Simulation summary

r²SCAN run on BSO4F in Cc finished: unit-cell volume (Z = 4) = 315.6 Å³, volume per atom = 11.27 Å³
r²SCAN run on NaLiCu2O2 in Imm2 finished: unit cell volume (24 atoms) = 323.3 Å³
PBE run on Ta3CN2 in R32 finished: volume of the unit cell (hexagonal axes, Z = 3) = 197.8 Å³
PBEsol run on HfSc2MgO6 in P-3m1 finished: unit cell volume = 120.4 Å³, number of formula units Z = 1, volume per atom = 12.04 Å³
GFN1-xTB (tight binding) run on fluorite RuO2 finished: cell volume (12 atoms) = 120.3 Å³, volume per atom = 10.02 Å³
PET-OMat-S (machine-learned potential) run on Fe8Ag in I4/mmm finished: unit cell volume = 222.4 Å³, number of formula units Z = 2
PBE run on HgF2 in Pnma finished: unit cell volume (12 atoms) = 177.8 Å³, volume per atom = 14.82 Å³
PBE run on η-Sn4Au in Ccce finished: conventional cell volume (20 atoms) = 522.9 Å³